At the SevenNet-0 (machine-learned potential) level, Ti$_6$CrGa$_5$ (space group Immm) shows a volume of the unit cell (24 atoms) of 375.1 Å³ and a volume per atom of 15.63 Å³.

At the HSEsol level, ThCd16Ge15As32 (space group P-4) shows a unit cell volume (Z = 1) of 1599 Å³.

According to PBE, WPt$_3$ (space group I4/mmm) has a unit cell volume (8 atoms) of 123.8 Å³ and a volume per atom of 15.48 Å³.

According to r2SCAN, Hf6Hg4C5 (space group P-3m1) has a cell volume (Z = 1) of 238.8 Å³.

According to r²SCAN+rVV10, C$_{12}$H$_{11}$BrO$_4$S (space group P-1) has a unit cell volume of 606.1 Å³ and a number of formula units Z of 2.

According to r2SCAN, BaIn$_2$ (space group Imma) has a unit cell volume of 391.3 Å³, a number of atoms in the cell of 12 and a volume per atom of 32.61 Å³.

According to r²SCAN+D4, NaSrAlH$_6$ (space group F-43m) has a unit cell volume of 398.2 Å³ and a number of formula units Z of 4.

According to r2SCAN, Ti3Si4 (space group C2/m) has a unit cell volume (Z = 2) of 231.5 Å³.

At the PBE level, AlO(OH) (space group Pmn21) shows a unit cell volume of 58.32 Å³ and a number of atoms in the cell of 8.

At the PBEsol level, InGa3N2Sb2 (space group Cm) shows a volume of the conventional unit cell of 312.6 Å³ and a number of formula units Z of 2.

At the r²SCAN+rVV10 level, orthorhombic GeSe shows a unit-cell volume of 189.3 Å³ and a number of formula units Z of 4.

At the r²SCAN+U level, Ni$_2$MoO$_6$ (space group P-31m) shows a unit cell volume of 87.03 Å³, a number of formula units Z of 1 and a volume per atom of 9.670 Å³.

At the EAM (force field) level, CoPdNi$_4$ (space group C2/m) shows a unit cell volume (12 atoms) of 140.2 Å³.

At the HSE06 level, LaYO3 (space group R-3) shows a unit cell volume (hexagonal axes, 30 atoms) of 478.9 Å³.

According to r2SCAN, BeHgCdS3 (space group Imm2) has a unit cell volume (Z = 2) of 257.5 Å³.

According to PBEsol+U, Ti$_2$B (space group R-3m) has a unit cell volume (hexagonal axes) of 124.4 Å³ and a number of formula units Z of 3.

According to r2SCAN, Cu3Au-type PtNi$_3$ has a unit cell volume (4 atoms) of 47.60 Å³ and a volume per atom of 11.90 Å³.

At the PBEsol level, Co2PtCuAl2 (space group P-4m2) shows a conventional cell volume of 90.71 Å³, a number of atoms in the cell of 6 and a volume per atom of 15.12 Å³.

At the LDA level, CAl$_4$Cl$_6$O (space group R3m) shows a cell volume (hexagonal axes, Z = 3) of 845.7 Å³ and a volume per atom of 23.49 Å³.

At the r²SCAN+rVV10 level, ZrSe$_2$ (space group R-3m) shows a cell volume V (hexagonal axes) of 237.2 Å³ and a number of formula units Z of 3.

According to PBE, BaCoS2 (space group P4/nmm) (remark: doubtful) has a unit cell volume of 169.9 Å³ and a number of atoms in the cell of 8.

According to PET-OMat-S (machine-learned potential), TaMoPd$_{10}$ (space group C2/m) has a unit-cell volume (24 atoms) of 369.2 Å³ and a volume per atom of 15.38 Å³.

At the SevenNet-l3i5 (machine-learned potential) level, Hf$_2$ZrTiN$_4$ (space group P4mm) shows a cell volume V of 91.35 Å³, a number of formula units Z of 1 and a volume per atom of 11.42 Å³.

At the PBEsol level, MnFeCo$_2$Ni$_4$ (space group Pmm2) shows a unit-cell volume (Z = 1) of 84.86 Å³.

According to SevenNet-0 (machine-learned potential), ordered IrIn$_{0.2}$Ga$_{0.8}$ (space group P4/mmm) has a conventional cell volume (10 atoms) of 150.3 Å³.

According to r²SCAN+rVV10, Tl$_4$TeO$_5$ (space group P-1) has a unit-cell volume of 361.2 Å³ and a number of formula units Z of 2.

According to PBEsol, ZnMg2N2 (space group P-3m1) has a volume of the conventional unit cell (Z = 1) of 56.23 Å³ and a volume per atom of 11.25 Å³.

At the PBE level, Ga$_8$Te$_3$Se$_2$S$_3$ (space group P4mm) shows a conventional cell volume of 390.2 Å³ and a number of formula units Z of 1.

At the r2SCAN level, Y$_2$WO$_6$ (space group P2$_1$2$_1$2$_1$) shows a unit-cell volume (Z = 4) of 468.0 Å³.

According to r2SCAN, CaSe (space group P6$_3$/mmc) has a cell volume of 128.0 Å³ and a number of atoms in the cell of 4.

According to r2SCAN, BaGa3Sn (space group I4mm) has a unit cell volume (10 atoms) of 249.4 Å³.

According to r2SCAN, SrLa2Zn3Sn3 (space group P63/mcm) has a unit cell volume (Z = 2) of 484.4 Å³.